Simulation summary

AlCO$_{4}$ in P$\bar{1}$ / r2SCAN+rVV10 (remark: the magnetic order is undecided) / total spin moment per formula unit 0.50 μB
Ga$_{3}$Sc$_{2}$N$_{5}$ in Pmn2$_{1}$ / r²SCAN / total magnetic moment 0.00 μB per formula unit